Computed values

Ge1 Sn1 [P6₃mc] | GFN1-xTB (tight binding) | unit cell volume 113.1 Å³ | number of formula units Z 2 | volume per atom 28.28 Å³
B4 O14 Sr5 Te1 [P4/mnc] | DFT-r2SCAN | unit cell volume (Z = 2) 605.3 Å³
Co3 Mn4 Ni1 [P4/mmm] | DFT (LDA) | unit cell volume (8 atoms) 86.77 Å³
Sn2SSe [Pmn21] | r²SCAN+rVV10 | volume of the unit cell 207.9 Å³ | number of formula units Z 2
B1 N6 Sc5 [P2/m] | DFT-PBEsol | volume of the conventional unit cell (12 atoms) 125.2 Å³ | volume per atom 10.43 Å³
SrAu4Al8Si [I4/mmm] | DFT-r2SCAN | unit-cell volume 1054 Å³ | number of formula units Z 4
Ca1 O6 Si1 Te1 [P312] | optPBE-vdW | unit cell volume (9 atoms) 110.0 Å³
Fe2 Sn1 Ta1 [Fm3̄m] | DFT-r2SCAN | cell volume 234.9 Å³ | number of formula units Z 4 | volume per atom 14.68 Å³
As4 Os3 S2 [P2₁/c] | DFT-r2SCAN | unit cell volume (18 atoms) 305.6 Å³ | volume per atom 16.98 Å³
Ir1 Nb1 O16 Ti6 [C2] | r²SCAN+U | unit cell volume 513.1 Å³ | number of atoms in the cell 48 | volume per atom 10.69 Å³
Os1 V2 [P3̄m1] | DFT-PBEsol | volume of the conventional unit cell 78.76 Å³ | number of formula units Z 2
B1 Ga2 In1 P4 [R3m] | DFT-r2SCAN | unit-cell volume (hexagonal axes, Z = 3) 465.9 Å³
Fe1 Mn4 [I4/m] | DFT-r2SCAN | cell volume 110.0 Å³ | number of formula units Z 2 | volume per atom 11.00 Å³
Hf1 N2 Zr1 [Amm2] | DFT-PBE | conventional cell volume 96.09 Å³ | number of formula units Z 2 | volume per atom 12.01 Å³
In2BiSb [P4mm] | HSEsol | unit-cell volume 114.2 Å³ | number of atoms in the cell 4
Au2 Fe1 Mn2 [I4/mmm] | DFT-r2SCAN | unit-cell volume (Z = 2) 156.7 Å³ | volume per atom 15.67 Å³
InAlN2 [R3m] | PBEsol+D3 | unit cell volume (hexagonal axes) 154.2 Å³ | number of formula units Z 3
Ag2 Au7 Bi1 Sn2 [P3m1] | DFT-PBE | conventional cell volume (12 atoms) 242.6 Å³
Mo1 S1 Se1 [P3̄m1] | GFN1-xTB (tight binding) (remark: doubtful: it relaxed to a cell whose proportions differ from the given one's by over 8%) | volume of the unit cell 114.8 Å³ | number of formula units Z 2
ZrAuAl [P63/mmc] | DFT-HSE06 | volume of the unit cell (6 atoms) 110.2 Å³
Ca1 P2 Zn2 [P3̄m1] | PET-OMAD-S (machine-learned potential) | cell volume V (5 atoms) 92.51 Å³ | volume per atom 18.50 Å³
As3 Ge1 Ta4 [P6̄m2] | DFT-r2SCAN | cell volume V 139.0 Å³ | number of atoms in the cell 8
Ag3Sc2AlO6 [C2/m] | DFT (LDA) | unit cell volume (Z = 2) 294.6 Å³
Al4 As1 Sb3 [P4̄3m] | PET-OMat-S+D3(BJ) (machine-learned potential) | conventional cell volume 219.6 Å³ | number of formula units Z 1 | volume per atom 27.45 Å³